DFT results

Q: What does DFT (r2SCAN) give for kagome Fe3Sn2?
A: The D(E_F) with spin-orbit interaction is 0.54 per eV per atom.